## KBaAgHfS4 (P-42c)
DFT-r2SCAN results
unit cell volume (16 atoms): 443.6 Å³
volume per atom: 27.72 Å³

## Co3Ge2S2 (No. 166)
PET-OMat-S (machine-learned potential) results
unit cell volume (hexagonal axes, Z = 3): 292.8 Å³

## Nb2RuAg3 (P63/mmc)
DFT-HSE06 results
unit cell volume: 205.6 Å³
number of atoms in the cell: 12

## BiSb5Te6 (No. 156)
MACE-MPA-0+D3(BJ) (machine-learned potential) results
unit cell volume (Z = 1): 380.8 Å³

## K2Li4LaAcAs4 (No. 12)
DFT-PBEsol results
unit cell volume: 591.3 Å³
number of atoms in the cell: 24
volume per atom: 24.64 Å³

## Pt3CuAl4 (No. 146)
TPSS results
unit cell volume (hexagonal axes): 345.0 Å³
number of formula units Z: 3

## Si3B4O12 (No. 5)
r2SCAN+rVV10 results
unit cell volume: 422.9 Å³
number of formula units Z: 2
volume per atom: 11.13 Å³

## Mn7(HPO4)4(PO4)2 (No. 2)
r2SCAN+U results
unit cell volume (41 atoms): 453.1 Å³

## ordered Sn0.5Si0.5O2 (No. 65)
DFT-PBEsol results
unit cell volume (12 atoms): 119.2 Å³
volume per atom: 9.937 Å³

## Ba4Pt2Br (No. 166)
r2SCAN+rVV10 results
unit cell volume (hexagonal axes, 21 atoms): 818.8 Å³

## MgZnSeTe (No. 160)
DFT-PBEsol results
unit cell volume (hexagonal axes, 12 atoms): 327.0 Å³
volume per atom: 27.25 Å³

## WReS3Se (P3m1)
PBE+D3(BJ) results
unit cell volume: 108.0 Å³
number of atoms in the cell: 6
volume per atom: 18.00 Å³